DFT results

r²SCAN+U gives Cl2Mn3O8Sr4 in I4/mmm a computed gap slope with log volume of -0.40 eV and a log moment slope with log volume of 0.11.